Calculations on orthorhombic VCo3Zn2 (Cmmm) with r²SCAN yield a single-crystal elastic constant C44 of 121 GPa, a single-crystal elastic constant C55 of 122 GPa and a single-crystal elastic constant C66 of 49.3 GPa. Calculations on MgO (100)/Ge (111), fit 2 with r²SCAN+rVV10 yield an interfacial work of separation of 0.659 J/m², a minimum atom–atom distance between film and substrate of 1.98 Å and a dipole-induced potential shift at the interface of -1.83 eV. Calculations on Ti2ZnIn (P4/mmm) with r²SCAN yield a d(log moment)/d(log volume) of 0.74 and a bulk modulus −V(∂P/∂V) of 105 GPa. With r²SCAN, we obtain for η-carbide Mo6Ni6C a mean force-constant self-term for Mo of 186 N/m, a mean force-constant self-term for Ni of 207 N/m and a mean force-constant self-term for C of 218 N/m. With r²SCAN+rVV10, we obtain for C4H12N6O3 (P-1) a single-crystal elastic constant C24 of 4.6 GPa, a single-crystal elastic constant C25 of -0.5 GPa, a single-crystal elastic constant C26 of -0.4 GPa, a single-crystal elastic constant C34 of 0.0 GPa, a single-crystal elastic constant C35 of 4.1 GPa and a single-crystal elastic constant C36 of 1.4 GPa. With r²SCAN+rVV10, we obtain for Cs2MnPo2 (Ibam) a nearest-neighbour Mn–Po distance of 2.84 Å and a nearest-neighbour Cs–Po distance of 3.87 Å. Calculations on the (013) orthorhombic Mn2B surface with r²SCAN yield a surface energy of 2.61 J/m². With r²SCAN, we obtain for cubic Cu4AuBi (F-43m) an intraband plasma frequency of 5.73 eV, a root mean square (RMS) electron velocity on the Fermi surface of 8.75 ×10⁵ m/s and a resistivity–mean free path product (ρλ) of 14.1 ×10⁻¹⁶ Ω m². Calculations on rhombohedral W4Cr3 (R-3m) with r²SCAN yield a ΔEf of 0.22 eV per atom. Calculations on orthorhombic Fr2ZnTe2 (Ibam) with GGA-PBEsol yield a K0 of 16 GPa. Calculations on NbPd3 (001)/InTe (100) with r²SCAN+rVV10 yield an interfacial work of separation of 2.26 J/m², a minimum atom–atom distance between film and substrate of 2.60 Å and a work function difference (NbPd3 minus InTe) of 0.37 eV. With MACE-MPA-0 (machine-learned potential), we obtain for IrRuGe4 (P4/mmm) a softest optical mode frequency at q = 0 (negative if unstable) of 61.52 cm^-1. Calculations on tetragonal InGa2Ge2 (I4/mmm) with r²SCAN yield an occupation n_4p per Ga atom of 1.8, a barycentre of the filled part of the Ga 4p band referenced to the Fermi energy of -4.60 eV, an occupation n_4s per Ge atom of 1.3, a barycentre of the filled part of the Ge 4s band referenced to the Fermi energy of -8.62 eV, an occupation n_4p per Ge atom of 2.7 and a barycentre of the filled part of the Ge 4p band referenced to the Fermi energy of -3.66 eV. With DSH, we obtain for neutral V_Cl (site 2 of 2) in rhombohedral Na2LiScCl6 (R3) (40-atom host supercell) a theoretical largest spacing between adjacent energy levels near the Fermi level of 4.833 eV, a net spin magnetisation per cell of 1 Bohr magnetons and a maximum local spin moment of 0.523 Bohr magnetons. With r²SCAN, we obtain for tetragonal EuCuGa3 (I4mm) an avg. Bader charge (Eu) of 1.33 e, an avg. Bader charge (Cu) of -0.56 e and an avg. Bader charge (Ga) of -0.26 e. With r²SCAN+rVV10 with HSE06 band edges, we obtain for O on P's site in CuP10 (P-1) (site 2i at 0.25 0.91 0.55) a (+/0) defect level above the top of the valence band of 1.03 eV, a (+/0) defect level below the bottom of the conduction band of 0.64 eV, a (0/-) defect level above the top of the valence band of 1.18 eV and a (0/-) defect level below the bottom of the conduction band of 0.50 eV.